Formula; Symmetry; Theory; Remark; Total-energy difference E − E_C2/m [meV per atom]
SbSe2; P-3m1; HSE06+D3(BJ); doubtful: it includes the strain energy of another functional's geometry; 84.78
AsSb; Fm-3m; MACE-MPA-0 (machine-learned potential); doubtful: it includes the strain energy of another functional's geometry; 31.01